Simulation summary

With r²SCAN + spin-orbit coupling, we obtain for orthorhombic barium disilicide (Pnma) (remark: The undoped crystal's own electrons and holes change the coefficient by 10 μV/K or more up to 10¹⁸ per cm³ at 900 K, and the second set's often at heavier doping and lower temperature too. Those values hang on the gap, and on giving electrons and holes the same relaxation time. r2SCAN usually makes a gap too narrow. HSE06 gives these bands a gap of 1.28 eV) an undoped thermopower S at 600 K with relaxation time inversely proportional to the DOS of 208 uV/K and an undoped thermopower S at 900 K with relaxation time inversely proportional to the DOS of 105 uV/K.
With r2SCAN, we obtain for BiSnRh2 (Pmc21) an ε2 at 0.5 eV excluding the intraband (Drude) term of 17, an ε2 at 0.75 eV excluding the intraband (Drude) term of 35, an ε2 at 1 eV excluding the intraband (Drude) term of 44, an ε2 at 1.25 eV excluding the intraband (Drude) term of 28, an ε2 at 1.5 eV excluding the intraband (Drude) term of 26 and an ε2 at 2 eV excluding the intraband (Drude) term of 20.